{"formula": "Ba2Pd6PtSb", "sg": "No. 12", "xc": "DFT-r2SCAN", "elastic stiffness constant C11 [GPa]": 123, "elastic stiffness constant C12 [GPa]": 58.3, "elastic stiffness constant C13 [GPa]": 60.1, "elastic stiffness constant C22 [GPa]": 125, "elastic stiffness constant C23 [GPa]": 65.0, "elastic stiffness constant C33 [GPa]": 123}
{"formula": "BaPtIn5", "sg": "P4/mmm", "case": "neutral In vacancy (3-fold site), 28-atom cell, from the pure elements", "xc": "DFT-PBEsol", "defect formation enthalpy ΔH_f [eV]": 1.12}
{"formula": "Sc4GeSiN", "sg": "No. 63", "xc": "DFT-r2SCAN", "avg. Bader vol. (Sc) [Å³]": 11.4, "avg. Bader vol. (Ge) [Å³]": 34.0, "avg. Bader vol. (Si) [Å³]": 34.2, "avg. Bader vol. (N) [Å³]": 13.3}
{"formula": "C14H13N5O5", "sg": "No. 2", "xc": "r2SCAN+rVV10 shifted to the HSE06 gap", "n (λ = 589 nm, E at 32° to b)": 1.50, "refractive index at 589 nm in a direction 25° from the a axis": 1.94, "RI at 589 nm (30° from the c axis)": 2.86}
{"formula": "NaNiMn12Fe3W6O36", "sg": "P1", "xc": "r2SCAN+U", "total magnetic moment per atom [μB/atom]": 0.29}
{"formula": "CaNiGe", "sg": "No. 14", "xc": "DFT-HSE06", "theoretical band gap [eV]": 0.00}
{"formula": "Ru0.75Mn0.25Si", "sg": "No. 198", "case": "random solid solution", "xc": "DFT-r2SCAN", "mixing energy [meV atom⁻¹]": 0.8, "mixing enthalpy interaction parameter [eV per shared site]": 0.009, "net spin magnetic moment per atom [μB/atom]": 0.34, "calculated density [g/cm³]": 7.60, "departure of the cell volume from Vegard's law (positive if larger) [%]": 1.1}
{"formula": "NiAuSn", "sg": "No. 139", "xc": "DFT-PBEsol", "atomic volume [A^3/atom]": 17.0}